Simulation summary

Compound & Theory & Remark & Effective work function [eV] \\
\hline
crystalline Ni$_3$Mo on amorphous HfO$_2$, with 2 O/nm² at the interface & r2SCAN meta-GGA & a learned potential made the glass; this method failed its lab check & 4.577 \\
crystalline NbTiN$_2$ on amorphous HfO$_2$, with 7 O/nm² at the interface & r2SCAN meta-GGA & a learned potential made the glass; this method failed its lab check & 5.365 \\
W on amorphous Al$_2$O$_3$ & r2SCAN meta-GGA & a learned potential made the glass; this method failed a lab check: effective work function on HfO₂ & 4.024 \\
W$_3$Ni on amorphous ZrO$_2$ & r2SCAN meta-GGA & a learned potential made the glass; this method failed a lab check: effective work function on HfO₂ & 4.113 \\
AuMg on amorphous ZrO2 & r2SCAN meta-GGA & a learned potential made the glass; this method failed a lab check: effective work function on HfO₂ & 3.61 \\
largely disordered BaTi on amorphous Al$_2$O$_3$, with 2 O/nm² at the interface & r2SCAN meta-GGA & a learned potential made the glass; this method failed its lab check & 3.243 \\
crystalline IrTa on amorphous Al$_2$O$_3$ & r2SCAN meta-GGA & a learned potential made the glass; this method failed its lab check & 4.277 \\
Ag3Sn on amorphous ZrO2 & r2SCAN meta-GGA & a learned potential made the glass; this method failed a lab check: effective work function on HfO₂ & 4.18 \\